Crystal, Symmetry, Method, Constant-volume heat capacity at 50 K [J/(mol K)], Constant-volume heat capacity at 100 K [J/(mol K)], Constant-volume heat capacity at 200 K [J/(mol K)], Constant-volume heat capacity at 298 K [J/(mol K)], Constant-volume heat capacity at 600 K [J/(mol K)], Constant-volume heat capacity at 1000 K [J/(mol K)]
TiCuSn, P63mc, DFT (r2SCAN), 21.9, 48.6, 66.3, 70.8, 73.8, 74.4